First-principles data

HSE run on Li2ZrTeO6 (R3) finished: static dielectric constant = 20.4
r²SCAN run on PbZrS3 (Pnma, no. 62) finished: static dielectric constant = 77.9